Computed values

Formula & Symmetry & Theory & Result \\
\hline
LaPdSb$_{2}$ & P4/nmm & PET-MAD-S 1.6 (machine-learned potential) & unit cell volume (Z = 2) 205.3 Å³ \\
Sc$_{2}$AlSb$_{3}$ & P$\bar{6}$m2 & SevenNet-l3i5 (machine-learned potential) & unit cell volume 154.8 Å³; number of formula units Z 1 \\
LaU$_{2}$O$_{7}$ & P2$_{1}$/m & r2SCAN+U & unit cell volume (Z = 2) 272.2 Å³ \\
Ca$_{2}$Rh$_{3}$IrAs$_{4}$ & P$\bar{4}$m2 & r2SCAN & unit cell volume 178.6 Å³; number of formula units Z 1 \\